DFT (r2SCAN) gives Ti2PdCu3 (C2/c, #15) a modulus of the palladium nuclear quadrupole coupling e²Qq/h of 87.5 MHz and a Pd NQR frequency ν_NQR (highest line) of 26.2 MHz.
r2SCAN+rVV10 predicts that Cs3Tm2BiTe6 (C2/m) has an average Bader charge of Cs of 0.75 e, an average Bader charge of Tm of 1.82 e, an average Bader charge of Bi of 0.91 e and an average Bader charge of Te of -1.13 e.
DFT (r2SCAN) predicts that In2GaP3 (P3m1, #156) (remark: without LO-TO splitting) has a highest Γ-point phonon frequency of 373 cm^-1.
DFT (r2SCAN) gives Ba2RhAu (P21/m) a n(Ba 5p) per atom summed over filled states of 6.0, an occupied Ba 5p band centre relative to E_F of -13.60 eV, a n(Rh 4d) per atom summed over filled states of 9.0, an occupied Rh 4d band centre relative to E_F of -1.09 eV, a n(Au 5d) per atom summed over filled states of 9.8 and an occupied Au 5d band centre relative to E_F of -4.38 eV.
r2SCAN+rVV10 gives K3AsS3 (P213) a mass-specific isochoric heat capacity at 298 K of 0.570 kJ/(kg K).
DFT (r2SCAN) predicts that Mg2CuGa2 (C2/m, #12) has a ρλ product along the least favorable axis of 14.0 ×10⁻¹⁶ Ω m².
DFT (r2SCAN) gives CrAl8 (I4/mmm, #139) a d ln M/d ln V of 1.15 and a bulk modulus of 92.3 GPa.
r2SCAN + SOC predicts that Ru2MnGe (P4/mmm, #123) has an anisotropy constant K of 0.49 MJ/m³, a magnetic anisotropy ΔE of 0.16 meV per magnetic atom, a μ₀H_K of 1.8 T, a dimensionless magnetic hardness (κ) of 1.14, an upper limit of the energy product of 93 kJ/m³ and a spin part of the magnetisation of 0.68 T.
hybrid DFT (HSE06) predicts that strontium bismuth tantalum oxide (I4/mmm, #139) has a calculated minimum vertical gap between the valence and conduction bands of 4.18 eV and a calculated band gap with SOC of 3.29 eV. Measurements on SrBi2Ta2O9 (Cmc21) find a band gap of 3.94 eV (photoconductivity).
DFT (r2SCAN) predicts that Y4Zn2In5 (P2/m, #10) has a bulk modulus B_0 of 62 GPa.
DFT (r2SCAN) gives Sc4HfRu5 (P4/mmm) a n(Sc 3d) per atom summed over filled states of 1.8, an occupied Sc 3d band centre relative to E_F of -1.79 eV, a n(Hf 5d) per atom summed over filled states of 2.9, an occupied Hf 5d band centre relative to E_F of -2.47 eV, a n(Ru 4d) per atom summed over filled states of 7.5 and an occupied Ru 4d band centre relative to E_F of -1.75 eV.
SevenNet-l3i5 (machine-learned potential) gives Ba2CuZnO4 (P4/mmm, #123) an elastic stiffness coefficient c44 of 16.48 GPa, a polycrystalline Poisson's ratio ν (Hill average) of 0.294, a longitudinal wave velocity of the polycrystalline aggregate of 4.218 km/s, a transverse elastic wave velocity in the polycrystal of 2.280 km/s and a Debye temperature from elastic wave velocities of 288.6 K.